compound & symmetry & functional & density of states at the Fermi energy [per eV per atom] \\
\hline
HfPd₇Au₄ & P-1, No. 2 & DFT (r2SCAN) & 0.35 \\